Simulation summary

r2SCAN+DMFT at 600 K run on VO (P63/mmc), double counting: following, bands: r2scan, kelvin: 600 finished: smaller of the magnetic-ion shares of the valence and conduction band edge states in DMFT, taken as 0 when no gap exists or a wide band sets it = 93 %
r2SCAN+DMFT at 600 K with a fixed double counting run on Ti2Nb7MoTe16 (P-6m2), double counting: fixed, bands: r2scan, kelvin: 600 finished: smaller of the magnetic-ion shares of the valence and conduction band edge states in DMFT, taken as 0 when no gap exists or a wide band sets it = 0.00 %
PBEsol+DMFT at 600 K with a fixed double counting run on Ti5Mn4Cu (P4/mmm) finished: smaller of the magnetic-ion shares of the valence and conduction band edge states in DMFT, taken as 0 when no gap exists or a wide band sets it = 0.00 %, mean long-time local moment on manganese in dynamical mean-field theory = 0.50 μ_B
PBEsol+DMFT at 600 K run on Li2NiMn2AlO8 (P212121) finished: smaller of the magnetic-ion shares of the valence and conduction band edge states in DMFT, taken as 0 when no gap exists or a wide band sets it = 41 %
r2SCAN+DMFT at 600 K with a fixed double counting run on Co4Ni4Pt (I4/mmm), double counting: fixed, bands: r2scan, kelvin: 600 finished: smaller of the magnetic-ion shares of the valence and conduction band edge states in DMFT, taken as 0 when no gap exists or a wide band sets it = 0.00 %
PBEsol+DMFT at 600 K with a fixed double counting run on MoRu7 (P-6m2) finished: smaller of the magnetic-ion shares of the valence and conduction band edge states in DMFT, taken as 0 when no gap exists or a wide band sets it = 0.00 %
r2SCAN+DMFT at 600 K with a fixed double counting run on Mg4Ti3VN8 (R-3m), double counting: fixed, bands: r2scan, kelvin: 600 finished: smaller of the magnetic-ion shares of the valence and conduction band edge states in DMFT, taken as 0 when no gap exists or a wide band sets it = 0.00 %
PBEsol+DMFT at 600 K with a fixed double counting run on Fe7Ni5 (P4/mmm), double counting: fixed, bands: pbesol, kelvin: 600 finished: smaller of the magnetic-ion shares of the valence and conduction band edge states in DMFT, taken as 0 when no gap exists or a wide band sets it = 0.00 %
r2SCAN+DMFT at 600 K with a fixed double counting run on Fe6Co2Al (P-3m1), double counting: fixed, bands: r2scan, kelvin: 600 finished: smaller of the magnetic-ion shares of the valence and conduction band edge states in DMFT, taken as 0 when no gap exists or a wide band sets it = 0.00 %, mean long-time local moment on iron in dynamical mean-field theory = 1.86 μ_B
r2SCAN+DMFT at 600 K with a fixed double counting run on Nb4Mn2Ge (P6/mmm), double counting: fixed, bands: r2scan, kelvin: 600 finished: smaller of the magnetic-ion shares of the valence and conduction band edge states in DMFT, taken as 0 when no gap exists or a wide band sets it = 0.00 %
PBEsol+DMFT at 600 K with a fixed double counting run on A15 Ti3Ir finished: smaller of the magnetic-ion shares of the valence and conduction band edge states in DMFT, taken as 0 when no gap exists or a wide band sets it = 0.00 %
PBEsol+DMFT at 600 K with a fixed double counting run on Lu2Co3Ru (R-3m), double counting: fixed, bands: pbesol, kelvin: 600 finished: smaller of the magnetic-ion shares of the valence and conduction band edge states in DMFT, taken as 0 when no gap exists or a wide band sets it = 0.00 %